Simulation summary

MnCo₃ in #71
functional: r2SCAN
bare Drude plasma energy: 6.18 eV
lowest bare plasma energy over all polarisations: 5.70 eV
lowest plasmon energy: 8.83 eV
solar absorptance αs (opaque): 37 %
luminous transmittance of a 10 nm thick film: 20 %
spectral width of the indefinite-permittivity range: 0.00 eV

Sc₄NiPt₅ in #12
functional: r2SCAN
bare Drude plasma energy: 3.55 eV
lowest bare plasma energy over all polarisations: 3.06 eV
lowest plasmon energy: 11.46 eV
plasmonic FOM (−Re ε/Im ε) at 633 nm: 0.01
solar absorptance αs (opaque): 42 %
luminous transmittance of a 10 nm thick film: 24 %

Bi₅Cu₄S₁₀ in #12
functional: r2SCAN
bare Drude plasma energy: 1.35 eV
lowest bare plasma energy over all polarisations: 0.47 eV
lowest plasmon energy: 18.77 eV
solar absorptance αs (opaque): 64 %
luminous transmittance of a 10 nm thick film: 35 %
spectral width of the indefinite-permittivity range: 0.17 eV

SrZr₂Pt₂ in #139
functional: r2SCAN
bare Drude plasma energy: 3.46 eV
lowest bare plasma energy over all polarisations: 3.29 eV
lowest plasmon energy: 12.81 eV
solar absorptance αs (opaque): 50 %
luminous transmittance of a 10 nm thick film: 32 %
spectral width of the indefinite-permittivity range: 0.00 eV

HfCuAl in #44
functional: r2SCAN
bare Drude plasma energy: 4.12 eV
lowest bare plasma energy over all polarisations: 3.31 eV
lowest plasmon energy: 15.69 eV
plasmonic FOM (−Re ε/Im ε) at 633 nm: 0.01
solar absorptance αs (opaque): 47 %
luminous transmittance of a 10 nm thick film: 33 %

YAgAu in #63
functional: r2SCAN
bare Drude plasma energy: 4.41 eV
lowest bare plasma energy over all polarisations: 4.32 eV
lowest plasmon energy: 10.94 eV
solar absorptance αs (opaque): 48 %
luminous transmittance of a 10 nm thick film: 27 %
spectral width of the indefinite-permittivity range: 0.00 eV

Mg₄Pd₅Ga in #123
functional: r2SCAN
bare Drude plasma energy: 6.66 eV
lowest plasmon energy: 12.53 eV
plasmonic FOM (−Re ε/Im ε) at 633 nm: 1.2
solar absorptance αs (opaque): 26 %
luminous transmittance of a 10 nm thick film: 45 %
spectral width of the indefinite-permittivity range: 0.00 eV

Ni5B2P in I4/mcm
functional: r2SCAN
bare Drude plasma energy: 4.13 eV
lowest bare plasma energy over all polarisations: 3.52 eV
lowest plasmon energy: 22.28 eV
plasmonic FOM (−Re ε/Im ε) at 633 nm: 0.20
solar absorptance αs (opaque): 43 %
luminous transmittance of a 10 nm thick film: 32 %